Computed values

crystal, space group, functional, result
Al12RhY4, Im-3m, r²SCAN, unit-cell volume (34 atoms) 635.5 Å³; volume per atom 18.69 Å³
NaCl-type holmium bismuthide, -, SevenNet-0 (machine-learned potential), unit-cell volume (Z = 4) 252.2 Å³
manganese arsenide, Pnma, MACE-MPA-0 (machine-learned potential), unit cell volume (8 atoms) 117.0 Å³
AsCu2K4Sb, Amm2, r²SCAN, volume of the conventional unit cell (16 atoms) 481.9 Å³
K8Li8Pb7RhF48, C2, PBE0, unit cell volume 2390 Å³; number of atoms in the cell 144
AsCa4KO3, P-6m2, PBE, volume of the conventional unit cell (Z = 1) 220.9 Å³; volume per atom 24.54 Å³
Mn2TiO6, P-31m, r2SCAN+U, cell volume V (9 atoms) 85.59 Å³
Cu4S16Zr7, R3m, r²SCAN, "unit-cell volume (hexagonal axes, 81 atoms) 1708 Å³"